{"formula": "NiRhCu8", "sg": "P2/m", "xc": "HSE06 hybrid DFT", "unit cell volume (Z = 1) [Å³]": 119.7}
{"formula": "dolomite-type MgCdC2O6", "xc": "GGA-PBEsol", "unit cell volume (hexagonal axes) [Å³]": 309.0, "number of formula units Z": 3}
{"formula": "Li3NbS4", "sg": "P-43m", "xc": "PET-MAD-S 1.6 (machine-learned potential)", "unit-cell volume (Z = 1) [Å³]": 224.4}
{"formula": "CaAu5Pb2", "sg": "Immm", "xc": "MACE-MPA-0 (machine-learned potential)", "volume of the unit cell [Å³]": 387.7, "number of formula units Z": 2}
{"formula": "C10H10Br2N2Pd", "sg": "C2/m", "xc": "r²SCAN+rVV10", "volume of the conventional unit cell [Å³]": 585.1, "number of formula units Z": 2}
{"formula": "Ba2Au5Sb2P", "sg": "P-4m2", "xc": "GGA-PBEsol", "volume of the unit cell (10 atoms) [Å³]": 247.7}
{"formula": "CaO", "xc": "GGA-PBE", "unit cell volume (Z = 4) [Å³]": 112.7}
{"formula": "Sr2HfTaO6", "sg": "C2/m", "xc": "vdW-DF-C09", "volume of the conventional unit cell (Z = 2) [Å³]": 265.7}
{"formula": "tetragonal perovskite SrNbO3", "sg": "I4/mcm", "xc": "SevenNet-0 (machine-learned potential)", "unit cell volume (Z = 4) [Å³]": 271.5, "volume per atom [Å³]": 13.58}
{"formula": "Ti3Pd3GeSi2", "sg": "P-62m", "xc": "AM05", "unit cell volume [Å³]": 132.9, "number of atoms in the cell": 9}
{"formula": "Sr2Mg(BO3)2", "sg": "R-3m", "xc": "r2SCAN meta-GGA", "conventional cell volume (hexagonal axes) [Å³]": 372.2, "number of atoms in the cell": 33}
{"formula": "CsCuAu2S2", "sg": "P-31m", "xc": "r²SCAN+rVV10", "unit cell volume (18 atoms) [Å³]": 490.3}
{"formula": "AgHf2Te4", "sg": "P2/m", "xc": "r²SCAN+rVV10", "volume of the conventional unit cell (7 atoms) [Å³]": 195.9}
{"formula": "CrAl", "sg": "Fd-3m", "xc": "DFT-LDA", "cell volume V [Å³]": 193.7, "number of formula units Z": 8}
{"formula": "Mg2InGa3O8", "sg": "R-3m", "xc": "SevenNet-l3i5 (machine-learned potential)", "volume of the conventional unit cell (hexagonal axes) [Å³]": 479.0, "number of atoms in the cell": 42}
{"formula": "Yb2Ag3RuSi4", "sg": "C222", "xc": "PET-OMat-S (machine-learned potential)", "unit-cell volume [Å³]": 351.3, "number of formula units Z": 2, "volume per atom [Å³]": 17.56}